* NbMo2ZnN (P4/nmm): PBEsol formation energy per atom -0.45 eV/atom